First-principles data

compound & symmetry & case & theory & result \\
\hline
Mg2Au2Ga & P4/mbm & - & r2SCAN & formation energy per atom -0.4 eV/atom \\
rhombohedral Sr3Mn2O8 (01-15) & No. 166 & outermost layer O, subsurface 2 O & r²SCAN+U & on-site magnetic moment μ of the outermost Mn atoms 1.53 μ_B \\
monoclinic ordered K1.5Na0.5HfS3 & No. 12 & - & r2SCAN & average volume per atom 24 Å^3/atom \\
orthorhombic Cs2HgClBr3 (100) & No. 71 & 13.6 Å film & HSE06 & calculated lowest direct band-gap energy E_dir 2.726 eV \\